Compound; Symmetry; Case; Method; Remark; Defect formation energy [eV]
Nb2CrMn; P4/mmm; neutral Nb monovacancy (VNb), 32-atom cell, from the pure elements; r2SCAN+rVV10; -; 5.26
Ba4SbTe2Br; I4/mmm; neutral Sb-on-Te antisite, 40-atom cell, from the pure elements; DFT-r2SCAN; -; 2.37
CsCl-type OsSi; -; neutral Os monovacancy (VOs), 32-atom cell, Si-rich; TPSS; -; 1.40
Sr6ZnBi2; P31m; neutral Sr monovacancy (VSr) (4-fold site), 27-atom cell, from the pure elements; DFT (LDA); doubtful: it includes the strain energy of another functional's geometry; 1.01
LiTlZnSe2; C2/m; neutral Zn-on-Tl antisite defect (ZnTl), 30-atom cell, from the pure elements; DFT-r2SCAN; -; 1.73
MgHg3Te4; Pmn21; neutral Te vacancy (site 1 of 3), 32-atom cell, from the pure elements; DFT-r2SCAN; -; 1.60
Sr3Al3TaSi2O14; P321; neutral Si vacancy, Si-rich; DFT-r2SCAN; -; 13.11
TaFe4Zn; F-43m; neutral Zn monovacancy (VZn), 24-atom cell, from the pure elements; DFT-HSE06; doubtful: it includes the strain energy of another functional's geometry; 2.83